{"formula": "Sr15Ag4O24", "sg": "P2", "xc": "r2SCAN meta-GGA", "conventional cell volume (Z = 1) [Å³]": 655.3, "volume per atom [Å³]": 15.24}
{"formula": "MgGa2Te3Se", "sg": "P1", "xc": "MS-PBEl", "conventional cell volume (7 atoms) [Å³]": 222.8}
{"formula": "Sc2Ni5AlB2", "sg": "P4/mbm", "xc": "r2SCAN meta-GGA", "cell volume V [Å³]": 230.4, "number of atoms in the cell": 20, "volume per atom [Å³]": 11.52}
{"formula": "cadmium metastannate (CdSnO3)", "sg": "R3c", "xc": "TM", "volume of the conventional unit cell (hexagonal axes, Z = 6) [Å³]": 377.5, "volume per atom [Å³]": 12.58}
{"formula": "Cs2S6O19", "sg": "P-1", "xc": "r2SCAN+rVV10", "unit-cell volume [Å³]": 850.5, "number of formula units Z": 2}
{"formula": "calcium indate (CaIn2O4)", "sg": "I4/mmm", "xc": "rev-vdW-DF2", "volume of the conventional unit cell (14 atoms) [Å³]": 185.2}
{"formula": "stibine (SbH3)", "sg": "Ama2", "xc": "HSE06+D3(BJ)", "cell volume V [Å³]": 262.6, "number of atoms in the cell": 16}
{"formula": "half-Heusler CoNbSb", "xc": "MS1", "cell volume [Å³]": 206.5, "number of formula units Z": 4}
{"formula": "wurtzite cadmium telluride", "xc": "r2SCAN meta-GGA", "volume of the conventional unit cell [Å³]": 141.1, "number of atoms in the cell": 4}
{"formula": "Sr2NbTiO6", "sg": "P4/mmm", "xc": "GGA-PBEsol", "cell volume V (10 atoms) [Å³]": 124.3}
{"formula": "Mn2Co3Sb2", "sg": "R3m", "xc": "r2SCAN meta-GGA", "conventional cell volume (hexagonal axes) [Å³]": 303.9, "number of atoms in the cell": 21}
{"formula": "Ti2ZnN", "sg": "R-3m", "xc": "PET-MAD-S 1.6 (machine-learned potential)", "unit cell volume (hexagonal axes) [Å³]": 154.4, "number of atoms in the cell": 12}
{"formula": "RuCoNiSi6", "sg": "Imm2", "xc": "GGA-PBE", "unit cell volume (Z = 2) [Å³]": 247.1, "volume per atom [Å³]": 13.73}
{"formula": "Fe4Pd5", "sg": "I4/mmm", "xc": "EAM (force field)", "cell volume V [Å³]": 242.0, "number of atoms in the cell": 18}
{"formula": "KLaRu2O6", "sg": "Amm2", "xc": "MACE-MPA-0 (machine-learned potential)", "unit cell volume [Å³]": 253.2, "number of formula units Z": 2}
{"formula": "Ca3Al2N4", "sg": "C2/c", "xc": "r2SCAN+rVV10", "volume of the conventional unit cell [Å³]": 472.3, "number of formula units Z": 4}